Computed values

Formula	Symmetry	Functional	Real part of the dielectric function at 633 nm	Absorptive part ε_2 of the complex permittivity for 633 nm light
ScHf3Pd4	Pm	r2SCAN	-0.83	17
YCu5	F-43m	r2SCAN	-3.3	22
Ce3Ni2Sn7	Cmmm	r2SCAN	-0.60	23
LaRuGeF	P4/nmm	r2SCAN	4.9	14
Hf2GaAl3	R-3m	r2SCAN	5.9	33
Sc2TiNbN4	P2/m	r2SCAN	-6.7	5.3
Fe2NiRh	I4/mmm	r2SCAN	1.1	26
VCoNiIr	Pmmm	r2SCAN	-1.6	52
YMo2SiC	Cmcm	r2SCAN	0.82	21
BaMg3	Fm-3m	r2SCAN	-4.6	23
La2Mg15Zn2	R-3m	r2SCAN	-19	21
Sr2ZnSbO6	I4/m	r2SCAN	0.91	0.57
Ti2FeRh	Fm-3m	r2SCAN	0.57	27
Sc2Ru2C3	C2/m	r2SCAN	0.85	17
La2IrPtZn4	Amm2	r2SCAN	1.8	18
Ti2VCo3	P-3m1	r2SCAN	15	19